formula	space group	functional	remark	result
Al₃Co₅	Cmmm, no. 65	r2SCAN	doubtful	cell volume V 182.5 Å³; number of formula units Z 2
Bi₂Mg₇Si₂	R3̄m, no. 166	r2SCAN	-	cell volume V (hexagonal axes) 797.3 Å³; number of formula units Z 3
Nb8AsP7	Cmm2	r2SCAN+SOC	-	cell volume V 517.2 Å³; number of formula units Z 2; volume per atom 16.16 Å³
NiSiZr₂	Pmma, no. 51	r2SCAN	-	cell volume V 138.0 Å³; number of formula units Z 2
BaIn₂Pt	Cmcm, no. 63	r2SCAN	-	cell volume V (16 atoms) 433.0 Å³; volume per atom 27.06 Å³
NiPt₂Si₃Zr₃	P3m1, no. 156	PBEsol	-	cell volume V 160.0 Å³; number of formula units Z 1
TaS2	P21/m	rev-vdW-DF2	-	cell volume V (Z = 4) 231.8 Å³
N₂TiZr	R3̄m, no. 166	PBEsol	-	cell volume V (hexagonal axes, 12 atoms) 126.9 Å³
chalcopyrite BeN₂Si	I4̄2d, no. 122	PBEsol	-	cell volume V 133.4 Å³; number of formula units Z 4
AgHfMgTi	Cmm2, no. 35	TM	-	cell volume V 151.4 Å³; number of formula units Z 2; volume per atom 18.92 Å³
O₆SrTa₂	P3̄1m, no. 162	PBEsol	-	cell volume V (9 atoms) 129.0 Å³
Ba₂BrCuO₂	R3̄m, no. 166	PET-OMAD-S (machine-learned potential)	-	cell volume V (hexagonal axes, 18 atoms) 459.3 Å³
CrNi₁₄Ti	P4/mmm, no. 123	r2SCAN	-	cell volume V (16 atoms) 174.1 Å³; volume per atom 10.88 Å³
Cu₂SiTe₃	Cc, no. 9	r2SCAN	-	cell volume V (Z = 4) 623.8 Å³
AlInN₂	P3m1, no. 156	LDA	-	cell volume V (12 atoms) 152.7 Å³
CoInNbRh	F4̄3m, no. 216	r2SCAN	-	cell volume V (Z = 4) 249.4 Å³; volume per atom 15.59 Å³
Pd₃PtSi₄Zr₂	C222, no. 21	PBEsol	-	cell volume V 312.4 Å³; number of atoms in the cell 20
C19H13BrO3S	P-1	r2SCAN+rVV10	-	cell volume V (74 atoms) 743.7 Å³
Co₆P₆Ti₂Zr	Fmmm, no. 69	SevenNet-0 (machine-learned potential)	-	cell volume V 749.2 Å³; number of atoms in the cell 60; volume per atom 12.49 Å³
O₆ScTaTi	P4₂nm, no. 102	PBE	-	cell volume V (18 atoms) 209.5 Å³; volume per atom 11.64 Å³
KLiNbO₆Ta	R3, no. 146	MACE-MPA-0 (machine-learned potential)	-	cell volume V (hexagonal axes) 388.4 Å³; number of atoms in the cell 30; volume per atom 12.95 Å³
Ba₅Zn₆	Cmmm, no. 65	r2SCAN+rVV10	-	cell volume V (Z = 2) 711.3 Å³
A15 Cr₃Ge	-	SCAN	-	cell volume V 92.22 Å³; number of atoms in the cell 8
AlHfSe	P4/nmm, no. 129	SCAN	-	cell volume V 114.0 Å³; number of atoms in the cell 6